monoclinic ZnNiAu2O6 (space group C2/c, no. 15) was studied in r²SCAN+U, where its formation energy equals -0.6 eV/atom.